## Zn (0001) bonded to KTaO3 (110) (cubic perovskite type)
r²SCAN+rVV10 results
remark: this method failed a lab check: a work of adhesion's change between two substrates
work of interfacial separation per unit area: 0.55 J/m2
adhesion work (no more than twice the surface energy of the metal): 0.55 J/m2
contact angle: 93 °

## LaYO3 (100) (Pnma) covered by CdS (110) (F-43m)
r²SCAN+rVV10 results
interface separation energy: 1.15 J/m2
shortest film–substrate distance: 2.17 Å
interface dipole Δ: 0.906 eV

## LuNbO4 (010) (C2/c) covered by BiVO4 (010) (C2/c)
r²SCAN+rVV10 results
interface separation energy: 1.70 J/m2
shortest film–substrate distance: 2.30 Å
interface dipole Δ: 0.291 eV

## Sb2Te3 (0001) (R-3m) covered by ZrO2 (100) (Pca21)
r²SCAN+rVV10 results
interface separation energy: 0.346 J/m2
shortest film–substrate distance: 3.08 Å
interface dipole Δ: 0.579 eV

## PtSi (100) (Pnma) covered by CuS2 (100) (Pa-3)
r²SCAN+rVV10 results
interface separation energy: 1.49 J/m2
shortest film–substrate distance: 2.15 Å
Φ(film) − Φ(substrate): 0.249 eV

## Fm-3m Ir(110) on Pnma LaCrO3(001)
r²SCAN+rVV10 results
remark: this method failed a lab check: work of separation
interface separation energy: 2.34 J/m2

## Y2SiO5 (20-1) (C2/c) covered by Cu6Sn5 (001) (C2/c)
r²SCAN+rVV10 results
remark: this method failed a lab check: work of separation
interface separation energy: 0.861 J/m2

## AgInS2 (110) (I-42d) covered by AlInP2 (100) (P-4m2) [zincblende (110)]
r²SCAN+rVV10 results
interface separation work (W_sep): 1.71 J/m2
shortest cross-interface distance d_min: 2.28 Å
interface dipole Δ: 0.00 eV